First-principles data

formula; space group; functional; remark; alloy formation enthalpy from the Imm2 parent compounds Sn₃Si₂Ge and Pb₃Si₂Ge [meV atom⁻¹]
Sn₅PbSi₄Ge₂; P1, No. 1; SCAN; doubtful: it includes the strain energy of another functional's geometry; 9.274